Computed values

Crystal & Space group & Functional & Ratio of the lowest phonon gap's upper edge to its lower (1 if there is no gap) by r2SCAN & Zero-point energy by r2SCAN [meV per atom] & Vibrational entropy at 298 K by r2SCAN [J/(mol K)] \\
\hline
Ti3MgN4 & Cmmm & r2SCAN, harmonic & 1 & 76.0 & 112.8 \\
Pd4Y3 & R-3 & r2SCAN, harmonic & 1 & 20.3 & 303.8 \\